Simulation summary

[PET-OMAD-S (machine-learned potential)] La2In2TeSe3 (space group Pm): formation energy = -1.27 eV per atom
[r²SCAN] Ba7Zr(BO3)6 (space group R-3): electron Frohlich coupling = 6.09, mean longitudinal polar phonon = 49 meV
[r²SCAN] scheelite-type LiScF4 (001) surface, outermost layer 2 F, subsurface LiSc: outer atoms move out from slab middle (F) = 0.12 Å
[HSE] YMgInTe3 (space group Cmcm): electronic permittivity = 8.65, refractive index = 2.94, birefringence = 0.096, reflectance below the gap = 0.243, electronic polarisability = 33.2 Å³ per formula unit
[r²SCAN+rVV10] Ag2CuSbO4 (space group P4122): magnetic moment = 0.00 μB per atom
[r²SCAN+U] Ba3ZnPu2O9 (space group P-3m1): energy above hull = 7 meV/atom, density = 7.99 g/cm³
[r²SCAN+rVV10 with HSE06 band edges] As2Se2S (space group C2/m), N atom occupying a S lattice site (NS), in the growth limit that most favours this defect: formation energy with Fermi level in mid gap = 2.19 eV
[HSE] wurtzite GaN (space group P63mc), Ca on Ga's site next to interstitial F (remark: Ca_Ga–F_i can rearrange into a lower defect; F_i can rearrange into a lower defect): binding energy (positive if they attract) (Ca_Ga(-1) + F_i(0) → Ca_Ga–F_i(-1)) = 0.90 eV, binding energy (positive if they attract) (Ca_Ga(-1) + F_i(-1) → Ca_Ga–F_i(-2)) = 0.26 eV
[r²SCAN] NaMg(SO4)F (space group C2/c): formation energy = -2.40 eV per atom
[r²SCAN] Te5Se (space group P2/c): bulk modulus = 11 GPa
[r²SCAN with HSE06 band edges] Ni3B on SiGe(001) (remark: this method failed its lab check): electron barrier = 0.72 eV, hole barrier = 0.31 eV
[r²SCAN+rVV10] CsTlZrCl6 (space group P-31c): field gradient Vzz (Zr) = 0.176 ×10²¹ V/m², field gradient's asymmetry (Zr) = 0.00, quadrupole coupling size (Zr) = 0.749 MHz, highest NQR line (Zr) = 0.225 MHz, field gradient Vzz (Cl) = 5.33 ×10²¹ V/m², field gradient's asymmetry (Cl) = 0.34